1. cubic NiPrSb (F-43m, no. 216): DFT-r2SCAN volume of the unit cell 278.8 Å³, number of atoms in the cell 12
2. orthorhombic Hg3STe2 (Imm2, no. 44): DFT-r2SCAN conventional cell volume (12 atoms) 385.1 Å³, volume per atom 32.09 Å³
3. orthorhombic MoTiSi4 (F222, no. 22): PET-OMAD-S (machine-learned potential) unit cell volume (Z = 4) 323.8 Å³
4. tetragonal digallium pentatelluride (I4/m, no. 87): PET-OMAD-S (machine-learned potential) cell volume 420.0 Å³, number of atoms in the cell 14